Within r2SCAN, Ag2FeGeSe4 in Pmn21 is found to have a net magnetization of 0.00 μB/atom.
LaZr2Pd9 in P4/mmm was studied in r2SCAN, where its intensity reflection coefficient at 450 nm equals 62 %, its intensity reflection coefficient at 550 nm equals 62 %, its intensity reflection coefficient at 633 nm equals 58 % and its intensity reflection coefficient at 650 nm equals 57 %.
MoO2Cl2 in Cmc21 was studied in r2SCAN, where its net magnetization equals 0.00 μB/atom.
Within HISS, the (110) surface of HfPd4Zn5 in P4/mmm (4.4 Å film) is found to have a calculated energy band gap of 0.00 eV.
Cu11Ga3 in Amm2 was studied in r2SCAN, where its DOS at the Fermi level equals 0.30 per eV per atom.
α-MnMoO4 was studied in r2SCAN+U, where its electron mass parallel to the b-axis equals 2.9 m_0, its electron mass 7° off the [10−1] direction equals 4.4 m_0 and its electron mass 16° off the [101] direction equals 37 m_0.
Zr5NbZn4 in P4/mmm was studied in r2SCAN, where its volume per atom equals 18.9 A^3/atom.
Within HSE06, the (103) surface of anti-Ruddlesden–Popper Ca4As2O in I4/mmm (ending in half a plane of Ca over As, from the bulk band edges) is found to have a surface electron affinity (EA) of 0.37 eV.
AcAsO in Cmcm was studied in r2SCAN, where its interband imaginary permittivity ε″ at 0.5 eV equals 21, its interband imaginary permittivity ε″ at 0.75 eV equals 4.4, its interband imaginary permittivity ε″ at 1 eV equals 1.8, its interband imaginary permittivity ε″ at 1.25 eV equals 1.1, its interband imaginary permittivity ε″ at 1.5 eV equals 0.80 and its interband imaginary permittivity ε″ at 2 eV equals 0.51.
Within r2SCAN+U, BaMoSbO6 in P312 is found to have a C11 of 213 GPa, a C12 of 115 GPa, a C13 of 45.6 GPa, a C33 of 90.3 GPa, a C44 of 28.6 GPa and a C15 of -15.7 GPa.
A (10-11)-oriented surface of Ti8Al4CO3 in P-3m1 (top layer Al, then Ti, Ti, Al, O and Ti) was studied in r2SCAN, where its workfunction equals 3.69 eV.
Within r2SCAN, Y2CuTe in R3m (at the lattice parameters of Y2PdTe) is found to have a DOS within ~0.2 eV of E_F of 0.757 states/eV per atom, a Fermi velocity averaged over the Fermi surface of 2.942 10⁵ m/s, a Drude plasma energy ħω_p averaged over directions of 3.000 eV, an ab-plane unscreened plasma frequency of 2.841 eV, a c-axis Drude plasma frequency of 3.295 eV and a mean ρ_0 × λ over crystal directions of 19.49 10⁻¹⁶ Ω m².
CaAlC in R-3m was studied in r2SCAN+rVV10, where its average partial charge on calcium by Bader partitioning equals 1.19 e, its average partial charge on aluminum by Bader partitioning equals 2.28 e and its average partial charge on carbon by Bader partitioning equals -3.03 e.
SrZn2F6 in P-31m was studied in PET-MAD-S 1.6 (machine-learned potential), where its wavenumber of the lowest-lying optical phonon at the Brillouin zone centre (negative if imaginary) equals 99.40 cm-1.
Within r2SCAN, CeOsP2 in R-3m is found to have an E_above_hull of 74 meV/atom, an E_coh per atom of 5.75 eV/atom, a ρ of 9.29 g/cm³ and a spin-orbit-corrected formation energy per atom of -1.032 eV/atom.
Experimentally, SrB6 (Pm-3m) has a formation enthalpy of -50.4 kcal/mol (298 K). Within LDA, SrB6 in Pm-3m is found to have an E_f of -0.46 eV/atom.
VMnRuSi in F-43m was studied in r2SCAN, where its volume per atom equals 12.0 A^3/atom.
Within r2SCAN, La2Ni4Al3 in Cmce is found to have an average partial charge on lanthanum by Bader partitioning of 1.23 e, an average partial charge on nickel by Bader partitioning of -1.40 e and an average partial charge on aluminum by Bader partitioning of 1.05 e.
Zr5FeSn3 in P63/mcm was studied in r2SCAN, where its tin 5p occupation number per atom equals 3.0 and its Sn 5p-band center vs. E_F (occupied states) equals -2.59 eV.
GaAl3N4 in P-4m2 (+2% equibiaxial strain in (100), other strain components zero) was studied in G0W0+BSE, where its index of refraction at 589 nm (excitons included) equals 2.265.
Within r2SCAN+U, ZnV3O(PO4)3 in P21/m is found to have an electric field gradient V_zz at Zn of -4.83 ×10²¹ V/m², an EFG asymmetry parameter η at the Zn site of 0.19, a Zn quadrupolar coupling magnitude of 14.2 MHz and a max. NQR freq. (Zn) of 4.24 MHz.
Within r2SCAN+DMFT at 600 K with a fixed double counting, paramagnetic, with an assumed rate for phonons, MnRh4 in I4/m is found to have a DMFT resistivity at 600 K of 48 μΩ cm and a thermoelectric power calculated within DMFT at 600 K of 5.7 uV/K.
Within r2SCAN+rVV10, WMoSeS3 in P3m1 is found to have an E_f of -0.89 eV/atom.
Within r2SCAN, Cs2NaPrF6 in Fm-3m is found to have a closest Pr–F contact distance of 2.30 Å, a closest Na–F contact distance of 2.31 Å and a closest Cs–F contact distance of 3.26 Å.